Ni3Ru4Cu (space group P2/m) by r2SCAN -> average Cu-site bond length (12 nearest neighbors) 2.585 Å